Computed values

HSE06 gives Zr2CaF10 in C2/c a calculated smallest valence-to-conduction band separation at the same k-point of 8.20 eV and a calculated E_g (with SOC) of 8.19 eV.
HSE06 gives Te2Se4 in P-1 a calculated smallest valence-to-conduction band separation at the same k-point of 1.52 eV and a calculated E_g (with SOC) of 1.27 eV.